First-principles data

HSE predicts that monoclinic Ag2CdSiSeTe3 in Cm has a conventional cell volume of 482.2 Å³ and a number of formula units Z of 2.
r²SCAN predicts that orthorhombic AgGaSeTe in I2_12_12_1 has a conventional cell volume (16 atoms) of 443.2 Å³.
GGA-PBEsol gives monoclinic AgAu4PdSn2 in Pm a unit cell volume of 144.2 Å³ and a number of formula units Z of 1.
r²SCAN gives tetragonal Ba2Pt4CuGe3 in P-4m2 a unit-cell volume (10 atoms) of 205.7 Å³ and a volume per atom of 20.57 Å³.